First-principles data

chalcopyrite Ga2AsP (space group I-42d), C on P's site | DFT-HSE06 | trap level Et − Ev (−/0): 0.04 eV | trap depth Ec − Et (−/0): 2.02 eV
HfTi4NbN6 (space group #123) | DFT-PBEsol | frequency of the lowest Γ-point optical mode (negative values denote imaginary frequencies): 92.96 1/cm
Rb2PaBr4Cl2 (space group #12) | r2SCAN+rVV10 | average Bader charge of Rb: 0.88 e | average Bader charge of Pa: 2.37 e | average Bader charge of Br: -0.68 e | average Bader charge of Cl: -0.70 e
NiAl2Cl8 (space group #15) | r2SCAN+U+rVV10 | ΔE_hull: 33 meV/atom | ρ: 2.45 g/cm3
Cu9Sc5Se12 (space group #157), temperature: 300, bands: hse06, carriers: electrons, doping: 19 | phonons at Γ and the response to a field (r2SCAN+rVV10) | static permittivity entered in the AMSET transport calculation: 20.4 | effective POP energy: 29 meV
PuCo3 (space group #166) | DFT-PBEsol (remark: doubtful) | density of states within about 0.4 eV of the Fermi energy: 1.989 states/eV per atom | spin polarisation near the Fermi level: 71.41 % | highest spin magnetic moment among all atomic sites: 4.520 μB
BaMgSnWO6 (space group #160) | G0W0 from r2SCAN | computed smallest direct gap from G₀W₀, neglecting the electron–hole interaction: 4.23 eV
ScZrZn6 (space group #38) | DFT-r2SCAN | modulus of elasticity in shear: 28.9 GPa | E-modulus: 79.2 GPa | lateral contraction ratio ν: 0.37 | ρ: 6.84 g/cm3 | bulk modulus (K): 100 GPa | universal anisotropy index (5G_V/GR + KV/KR − 6): 3.5
DyCuSn (space group #194) | DFT-r2SCAN (remark: metallic, and in good metals electrons carry most of the heat) | bulk-to-shear modulus ratio: 1.64 | vl: 4.11 km/s | transverse sound velocity: 2.39 km/s | Debye-averaged speed of sound: 2.65 km/s | Debye temperature θD: 283 K | minimum lattice thermal conductivity κ_min: 0.64 W/(m K)
NiTa2O6 (space group #136), Mn atom occupying a Ta lattice site, sublattice concentration 1/8 | DFT-PBEsol | substitutional energy: 5.17 eV
Rb3Pb2MnF9 (space group #164) | r2SCAN+U | nearest-neighbour Mn–F distance: 2.11 Å | nearest-neighbour Pb–F distance: 2.38 Å | nearest-neighbour Rb–F distance: 3.23 Å
HfVAt6 (space group #162) | r2SCAN+rVV10 | ΔE_hull: 0.0 meV/atom | ρ: 7.73 g/cm3 | formation energy with SOC: -0.562 eV/atom
AgBrCl (space group #11) | GFN1-xTB (tight binding) (remark: doubtful: it relaxed to a cell whose proportions differ from the given one's by over 8%) | frequency of the lowest Γ-point optical mode (negative values denote imaginary frequencies): 27.15 1/cm
Al2NP (space group P3m1), +1.6% biaxial strain in the (11-20) plane | HSEsol | computed band gap Eg: 0.00 eV
Sr(N3)2 (space group Fddd) | PBE+D3 | average volume per atom: 15.0 Å3/atom
ZrAuCuIn (space group F-43m) | DFT-PBEsol | formation energy per atom: -0.37 eV/atom